Compound	Space group	Method	Result
KCuBr3	P21/c	r²SCAN+rVV10	E above hull 0.0 meV per atom; E_coh 2.95 eV atom⁻¹; density ρ 4.18 g/cm^3
AmAl₂Si₂O₈	P3̄c1	r2SCAN meta-GGA	E above hull 1 meV per atom; E_coh 6.35 eV atom⁻¹; density ρ 4.44 g/cm^3; ΔHf (incl. SOC) -3.138 eV atom⁻¹